DFT results

Q: What does r2SCAN+rVV10 give for C15 PrMg2(111)/rhombohedral InSe(0001)?
A: The minimum interfacial distance is 2.57 Å and the interface dipole potential step ΔV is -1.84 eV.

Q: What does r2SCAN+rVV10 give for cubic TaC(100)/chalcopyrite ZnSnSb2(100)?
A: The minimum interfacial distance is 2.40 Å and the interface dipole potential step ΔV is -0.753 eV.

Q: What does r2SCAN+rVV10 give for F-43m GaP(100) on I-42d ZnGeAs2(100), fit 3?
A: The minimum distance across the interface is 2.32 Å.

Q: What does r2SCAN+rVV10 give for cubic InP(100)/tetragonal Cu2ZnSnSe4(100)?
A: The minimum interfacial distance is 2.21 Å.

Task: estimate the r2SCAN+rVV10 result for tetragonal FePt(100)/pyrochlore La2Zr2O7(110).
Answer: minimum interfacial distance 1.95 Å and interface dipole potential step ΔV 1.58 eV

Task: estimate the r2SCAN+rVV10 result for Fm-3m NbC(100) on Fm-3m PbSe(100).
Answer: minimum interfacial distance 2.92 Å

Q: What does r2SCAN+rVV10 give for rhombohedral Sb2Te3(0001)/rhombohedral B(10-11)?
A: The minimum interfacial distance is 2.29 Å and the interface dipole potential step ΔV is -0.691 eV.

Q: What does r2SCAN+rVV10 give for P63/mmc Pt2B(0001) on Fm-3m PbSe(111)?
A: The minimum interfacial distance is 2.75 Å and the interface dipole potential step ΔV is 1.39 eV.

Task: estimate the r2SCAN+rVV10 result for fcc Rh(111)/cubic K2PtCl6(111).
Answer: minimum interfacial distance 2.41 Å and interface dipole potential step ΔV 0.40 eV

Task: estimate the r2SCAN+rVV10 result for Pm-3m CoGa(110) on P4/mmm FePt(001), fit 2.
Answer: minimum interfacial distance 2.31 Å and Φ(CoGa) − Φ(FePt) 0.427 eV

Task: estimate the r2SCAN+rVV10 result for cubic HoTl(111)/trigonal Mg4Ta2O9(0001).
Answer: minimum interfacial distance 2.41 Å and interface dipole potential step ΔV 1.72 eV

Task: estimate the r2SCAN+rVV10 result for rock-salt NdTe(100)/SiO2(001) [P41212].
Answer: minimum interfacial distance 2.18 Å

Task: estimate the r2SCAN+rVV10 result for oP10-CrB4(101)/rhombohedral LaCuO2(01-12).
Answer: minimum interfacial distance 1.47 Å and interface dipole potential step ΔV 2.32 eV

Q: What does r2SCAN+rVV10 give for Fd-3m ZnGa2O4(100) on Pnnm FeAs2(101)?
A: The minimum interfacial distance is 1.95 Å and the interface dipole potential step ΔV is 0.900 eV.

Q: What does r2SCAN+rVV10 give for cubic C(100)/cubic MgSe(100)?
A: The minimum interfacial distance is 1.97 Å.

Task: estimate the r2SCAN+rVV10 result for rhombohedral Bi4Se3(0001)/orthorhombic BaPdS2(110).
Answer: minimum interfacial distance 3.28 Å and interface dipole potential step ΔV 0.96 eV

Task: estimate the r2SCAN+rVV10 result for Td-WTe2(001)/zircon-type GdVO4(100).
Answer: minimum interfacial distance 3.27 Å and interface dipole potential step ΔV -0.35 eV

Task: estimate the r2SCAN+rVV10 result for trigonal Ti2O(01-11)/orthorhombic AlGaN2(010) [wurtzite (10-10)].
Answer: minimum interfacial distance 1.99 Å and interface dipole potential step ΔV -0.494 eV

Task: estimate the r2SCAN+rVV10 result for tetragonal CoPt(001)/cubic AlAs(100).
Answer: minimum interfacial distance 2.44 Å and interface dipole potential step ΔV -0.526 eV

Task: estimate the r2SCAN+rVV10 result for P4/mmm MnIr(112) on F-43m InSb(110).
Answer: minimum interfacial distance 2.64 Å and interface dipole potential step ΔV 0.05 eV

Q: What does r2SCAN+rVV10 give for γ′-Cu3Al(001)/rock-salt KH(100)?
A: The minimum interfacial distance is 1.74 Å and the interface dipole potential step ΔV is 3.91 eV.

Task: estimate the r2SCAN+rVV10 result for Fm-3m Pd(110) on P213 RuSi(110).
Answer: minimum interfacial distance 2.35 Å and interface dipole potential step ΔV -0.26 eV

Q: What does r2SCAN+rVV10 give for fcc Pt(100)/cubic PbS(100)?
A: The minimum interfacial distance is 2.29 Å and the interface dipole potential step ΔV is 1.83 eV.

Task: estimate the r2SCAN+rVV10 result for β-Mo2N(001)/cubic PbSe(100).
Answer: minimum interfacial distance 2.68 Å